| composition | volume of the conventional unit cell, measured |
|---|---|
| VN (NaCl type, Fm-3m, Z = 4) | 70.44 Å³, or 8.81 Å³ per atom |
| ZrO2 (tetragonal, P42/nmc, 6 atoms per cell, high-temperature form) | 69.83 Å³, or 11.64 Å³ per atom |
| Hg (R-3m, hexagonal axes, 3 atoms per cell, solid, below melting point) | 69.57 Å³, or 23.19 Å³ per atom |
| K2SnTe5 (tetragonal, I4/mcm, 32 atoms per cell) | 1105 Å³, or 34.55 Å³ per atom |